crystal	symmetry	system	functional	remark	result
tetragonal Zn₆AgNiRh₄	I4/mmm	-	DFT (PBEsol)	-	average volume per atom 13.2 Å³/atom
trigonal BSeF	P3m1	-	r²SCAN+rVV10	-	C11 171 GPa; C12 25.6 GPa; C13 3.7 GPa; C33 30.4 GPa; C44 7.9 GPa; C14 1.7 GPa
tetragonal TaZr₂C₂N	I4/mmm	-	MACE-MPA-0 (machine-learned potential)	-	Voigt–Reuss–Hill shear modulus 179.1 GPa; Young's modulus E in the Hill approximation 444.6 GPa; elastic modulus C11 539.5 GPa; elastic modulus C12 193.6 GPa; elastic modulus C13 139.4 GPa; elastic modulus C33 553.7 GPa
tetragonal Zn₃AgPt₂	P4/mmm	-	r2SCAN meta-GGA	-	formation enthalpy -0.43 eV per atom
orthorhombic AlGa₆AsSb₆	Imm2	-1% [100] uniaxial strain	HISS+SOC	-	average volume per atom 27.3 Å³/atom
orthorhombic SnGaHf	Cmcm	-	r2SCAN meta-GGA	-	CIELAB lightness L* 80; CIE 1976 a* coordinate -1; yellowness (b*) 2; chroma (C*ab) 2
triclinic TeSe₃O	P1	-	DFT-LDA	doubtful: it includes the strain energy of another functional's geometry	formation enthalpy -0.29 eV per atom
a-Zn₀.₅₄In₀.₃Si₀.₁Ga₀.₀₆O₁.₂₈	-	-	r2SCAN meta-GGA	a learned potential made the glass	static relative permittivity 11.7
monoclinic Ag₃SbBr₂F₆	C2/m	-	r2SCAN meta-GGA	-	size of the Br NMR quadrupolar coupling CQ 115 MHz; highest Br NQR frequency 62.0 MHz
cubic InCu₆Y₁₂	Im3̄	-	r2SCAN meta-GGA	-	mean Bader effective charge QB of Cu -1.87 e; mean Bader effective charge QB of In -2.65 e
rhombohedral Ba₉As₄S₁₅	R3m	-	HSE06 hybrid DFT	-	calculated bandgap energy 2.75 eV
monoclinic CrGdOSe₂	C2/m	-	r2SCAN meta-GGA	-	shear modulus of elasticity 55.1 GPa; Young's modulus 140 GPa; transverse contraction ratio 0.27; volumetric mass density 7.11 g/cm^3; bulk modulus −V(∂P/∂V) 100 GPa; universal anisotropy 0.23
HfZrAg	P4/nmm	-	N12	-	density of states within about 0.2 eV of the Fermi energy 0.617 states/eV per atom; Voigt–Reuss–Hill shear modulus 45.67 GPa; Young's modulus E in the Hill approximation 120.7 GPa; elastic modulus C11 181.1 GPa; elastic modulus C12 52.42 GPa; elastic modulus C13 101.2 GPa
α-Si3N4	P31c	Al on Si's site, site 6c at 0.09 0.83 0.29	DD-RSH-CAM	further charges may be stable	acceptor ionization energy (0/-1) 1.46 eV; (0/-1) CTL below the CBM 5.83 eV
Hg3Al2Se6	C2	neutral Se vacancy	r2SCAN meta-GGA	-	net magnetic moment of the vacancy supercell relative to the pristine supercell 0.00 μB
B2 AlIr	-	-0.75% [001] uniaxial strain	r2SCAN meta-GGA	doubtful: the average over energy may be far from the value at the Fermi level itself, and can even change the other way	density of states within about 0.2 eV of the Fermi energy 0.275 states/eV per atom